PtSSe (I212121, orthorhombic) / DFT-PBEsol / unit-cell volume 229.8 Å³ / number of atoms in the cell 12 / volume per atom 19.15 Å³
Rh7Cd (Fm-3m, cubic) / WC / unit-cell volume 455.3 Å³ / number of formula units Z 4
double perovskite barium nickel tungstate / vdW-DF2 / unit-cell volume (Z = 4) 570.8 Å³
BaCuScTe3 (Cmcm, orthorhombic) / DFT-r2SCAN / unit-cell volume 710.2 Å³ / number of atoms in the cell 24 / volume per atom 29.59 Å³
Mg2ZnO3 (I4/mmm) / DFT-r2SCAN / unit-cell volume (12 atoms) 113.4 Å³
bismuth selenoiodide (BiSeI) (Pnma, orthorhombic) / DFT-PBEsol / unit-cell volume (Z = 4) 384.1 Å³
YScIn2N4 (P2/m, monoclinic) / DFT-r2SCAN / unit-cell volume (Z = 1) 102.9 Å³
NaNpGeO5 (C2/c, monoclinic) / DFT-r2SCAN / unit-cell volume 465.3 Å³ / number of atoms in the cell 32 / volume per atom 14.54 Å³
sodium sulfide (Na2S) (Pnma, orthorhombic) / DFT-r2SCAN / unit-cell volume 253.4 Å³ / number of formula units Z 4
K2TeOF4 (Cmcm, orthorhombic) / DFT-r2SCAN / unit-cell volume 554.4 Å³ / number of atoms in the cell 32
HfNbMn4 (P63mc, hexagonal) / DFT-r2SCAN / unit-cell volume (12 atoms) 184.0 Å³ / volume per atom 15.33 Å³
YAuAgGa (Imm2) / DFT-PBEsol / unit-cell volume 152.2 Å³ / number of formula units Z 2 / volume per atom 19.02 Å³
Hg3SSe2 (I-4m2) / Stillinger-Weber (force field) / unit-cell volume (Z = 2) 325.1 Å³ / volume per atom 27.09 Å³
cesium sulfide (Cs2S) (P-3m1, trigonal) / HSE06+D3 / unit-cell volume (3 atoms) 127.3 Å³ / volume per atom 42.43 Å³
MoCu3Co2 (P-6m2, hexagonal) / PET-OMat-S (machine-learned potential) / unit-cell volume (Z = 1) 74.42 Å³
Pt6Pb2P (I4/mmm, tetragonal) / DFT-PBE / unit-cell volume 331.7 Å³ / number of atoms in the cell 18
barium indate (Ba2In2O5) (P4/mmm, tetragonal) / MACE-MPA-0 (machine-learned potential) / unit-cell volume 155.4 Å³ / number of atoms in the cell 9
Sr2ZnCuO4 (Amm2, orthorhombic) / HISS / unit-cell volume 216.8 Å³ / number of formula units Z 2 / volume per atom 13.55 Å³
Zn3NbAu4 (P4/mmm) / PET-MAD-S 1.6 (machine-learned potential) / unit-cell volume (8 atoms) 128.7 Å³
PtPd5 (P-6m2) / DFT-PBEsol / unit-cell volume (6 atoms) 88.15 Å³
ordered CdS0.8Se0.2 (R3m, rhombohedral) / mBEEF / unit-cell volume (hexagonal axes) 794.5 Å³ / number of atoms in the cell 30
ScF3 (Pm-3m) / DFT-r2SCAN / unit-cell volume 65.56 Å³ / number of formula units Z 1 / volume per atom 16.39 Å³
Ta2V3C5 (P-6m2) / DFT-PBEsol / unit-cell volume (Z = 1) 99.89 Å³ / volume per atom 9.989 Å³
Y2Cu6B (Fm-3m, cubic) / DFT-r2SCAN / unit-cell volume 533.3 Å³ / number of formula units Z 4 / volume per atom 14.81 Å³